- tetragonal AgInS2, temperature: 600, bands: hse06, carriers: holes, doping: 19: strained cells' levels (r2SCAN, without spin-orbit coupling) hole deformation potential Ξ_h 2.8 eV
- MnRh3Al2 (P4/mmm): r²SCAN Mn 3d partial density of states at the Fermi level per eV per Mn atom 0.16, Rh 4d partial density of states at the Fermi level per eV per Rh atom 0.31, Al 3p partial density of states at the Fermi level per eV per Al atom 0.098
- TaV3Te8 (R-3m), two-dimensional crystal, 1L: r2SCAN+D3(BJ) (remark: doubtful: the cells may differ in a second way, such as a distortion that only some of them made, so their differences needn't come from the stated change) energy of cleavage 0.40 J/m^2
- orthorhombic PdSe2 (Pbca), hole carriers: HSE06+SOC maximum PF/τ at 300 K 8.0 ×10¹⁰ W/(m K² s), maximum PF/τ at 600 K 19 ×10¹⁰ W/(m K² s), maximum PF/τ at 900 K 30 ×10¹⁰ W/(m K² s)
- CoS (R3m): r²SCAN net magnetization 0.00 μB per atom
- TlYIn2Cl6 (P21/c): r2SCAN+rVV10 formation energy from the elements -1.72 eV per atom
- InS2BrO8 (C2/m): r²SCAN average QTAIM charge of In 2.24 e, average QTAIM charge of S 4.13 e, average QTAIM charge of Br 0.45 e, average QTAIM charge of O -1.37 e
- KPtAtO6 (P312): r²SCAN mean K Bader volume 20.8 Å^3, mean Pt Bader volume 12.2 Å^3, mean At Bader volume 12.8 Å^3, mean O Bader volume 16.0 Å^3
- Gd2OSe2 (Pnma): r2SCAN and PBEsol highest polar LO phonon frequency 481 cm-1
- La5Si2P2 (Cmce), neutral V_La defect, Wyckoff position 4a at (0, 0, 0), La-rich limit: r2SCAN+rVV10 E_f 1.61 eV
- Hg2Te2O7 (C2/c): r²SCAN convex hull distance ΔE_hull 6 meV atom⁻¹, cohesive energy E_c 3.13 eV per atom, D_calc 8.48 g/cc, ΔH_f (incl. SOC) -0.812 eV per atom
- TaNbIr2Sn2 (Pm): r²SCAN calculated VBM–CBM gap 0.94 eV
- P63/mmc cobalt(0001) deposited on F-43m aluminum phosphide (111)A: r2SCAN+rVV10 with HSE06 band edges (remark: this method failed a lab check: a barrier's change between two metals on one substrate) n-type barrier height 0.714 eV, p-type barrier height 1.55 eV
- MgTiIr2 (P4/mmm): r²SCAN mean Mg Bader volume 4.9 Å^3, mean Ti Bader volume 8.4 Å^3, mean Ir Bader volume 22.9 Å^3
- K4NiBr6 (R-3c): r2SCAN+U+rVV10 average volume per atom 30.8 A^3/atom
- Sc3PtC4 (Immm): r²SCAN average QTAIM charge of Sc 1.69 e, average QTAIM charge of Pt -0.36 e, average QTAIM charge of C -1.18 e
- ZrNb2Mn (Immm): HSE06 lowest ω_opt(Γ) (< 0 if imaginary) 131.0 cm-1
- KCd2InSe2S2 (Fmm2): HISS calculated VBM–CBM gap 2.44 eV
- Ba2AuCu (R3m), +2.4% [1-100] uniaxial strain: HSEsol calculated VBM–CBM gap 0.00 eV
- HfTi4Sn (P6/mmm): r²SCAN absorption cross section per unit volume of a small sphere in water from 400 to 700 nm 13 μm²/μm³, absorption cross section per unit volume of a small sphere in water from 700 to 1350 nm 3.6 μm²/μm³
- GaTiN2 (P4/mmm): the RPA on formation and cohesion (on r2SCAN's orbitals) (remark: from hcp Ti) RPA energy of formation ΔE_f -0.80 eV per atom
- Ta4Nb2W3 (P-3m1): r²SCAN ρλ along the worst axis 7.71 ×10⁻¹⁶ Ω m²
- Na3NdSc2Te6 (C2/m): r2SCAN+rVV10 (remark: 4f levels left out) convex hull distance ΔE_hull 12 meV atom⁻¹, D_calc 4.94 g/cc, ΔH_f (incl. SOC) -1.441 eV per atom
- WPtS3Te (P3m1), using the VPtS3Te cell parameters: rVV10 lowest ω_opt(Γ) (< 0 if imaginary) 24.55 cm-1